| crystal | space group | functional | cell volume V [Å³] | number of formula units Z |
|---|---|---|---|---|
| monoclinic MnO (manganous oxide) | P21/c, no. 14 | r2SCAN+U | 111.4 | 4 |